We ran r²SCAN+rVV10 on ScBiBa<sub>2</sub>S<sub>5</sub> (No. 36) and found that its ΔE<sub>f</sub> is -1.8 eV per atom.
We ran r²SCAN+rVV10 on HgAgKSe<sub>2</sub> (No. 12) and found that its ΔE<sub>f</sub> is -0.6 eV per atom.
We ran OFR2 on Tl3GaAlSb5 (Imm2) (remark: doubtful: it includes the strain energy of another functional's geometry) and found that its ΔE<sub>f</sub> is 0.0 eV per atom.
We ran SOGGA on ordered InP<sub>0.25</sub>Sb<sub>0.75</sub> (No. 121) and found that its ΔE<sub>f</sub> is 0.0 eV per atom.
When SnSc<sub>6</sub>SiO<sub>2</sub> (No. 225) is calculated with hybrid DFT (HSE06), the ΔE<sub>f</sub> is -1.5 eV per atom.
We ran MACE-MPA-0 (machine-learned potential) on In2O3 (Cmc21) and found that its ΔE<sub>f</sub> is -1.5 eV per atom. Experimentally, In2O3 (Ia-3) has a formation enthalpy of -221.3 kcal/mol (298 K).
When Bi<sub>4</sub>GeTe<sub>7</sub> (No. 164) is calculated with DFT (r2SCAN), the ΔE<sub>f</sub> is -0.2 eV per atom. In experiments on it, the formation enthalpy is -231.7 kJ/mol (298 K, EMF).
We ran RPA@r²SCAN on NiMn<sub>5</sub> (No. 47) and found that its ΔE<sub>f</sub> is 0.1 eV per atom.
When LaIr2Ga2 (I4/mmm) is calculated with DFT (r2SCAN), the ΔE<sub>f</sub> is -0.8 eV per atom.
We ran r²SCAN+rVV10 on C<sub>4</sub>H<sub>10</sub>Cl<sub>3</sub>N<sub>2</sub>O<sub>2</sub>U (No. 2) and found that its ΔE<sub>f</sub> is -0.7 eV per atom.
When Sn<sub>3</sub>CoCa (No. 107) is calculated with DFT (r2SCAN), the ΔE<sub>f</sub> is -0.2 eV per atom.
We ran PET-OMAD-S (machine-learned potential) on AlZnCuIr (No. 119) and found that its ΔE<sub>f</sub> is -0.4 eV per atom.
We ran DFT (r2SCAN) on In<sub>3</sub>NiBa (No. 107) and found that its ΔE<sub>f</sub> is -0.4 eV per atom.
When UMn4P2 (P42/mnm) is calculated with MACE-MPA-0 (machine-learned potential), the ΔE<sub>f</sub> is -0.6 eV per atom.
When Zn<sub>9</sub>Pd<sub>4</sub>Sc<sub>11</sub> (No. 65) is calculated with DFT (r2SCAN), the ΔE<sub>f</sub> is -0.6 eV per atom.
When CuTa16Mo7O48 (P1) is calculated with r²SCAN+U, the ΔE<sub>f</sub> is -2.7 eV per atom.
When Sc2O2S (P-3m1) is calculated with DFT (LDA), the ΔE<sub>f</sub> is -3.4 eV per atom. Measurements on Sc2O2S (hexagonal, P63/mmc) find a formation enthalpy of -1828 kJ/mol, or -3.789 eV/atom (298 K).
We ran DFT (r2SCAN) on MgO (No. 221) and found that its ΔE<sub>f</sub> is -2.2 eV per atom. Experimentally, MgO (periclase, Fm-3m) has a formation enthalpy of -143.84 kcal/mol.
We ran DFT (r2SCAN) on AlZn<sub>4</sub>Pt<sub>3</sub>Sr<sub>2</sub> (No. 115) and found that its ΔE<sub>f</sub> is -0.7 eV per atom.
When ordered VTe<sub>0.5</sub>Se<sub>1.5</sub> (No. 187) is calculated with r²SCAN+rVV10, the ΔE<sub>f</sub> is -0.7 eV per atom.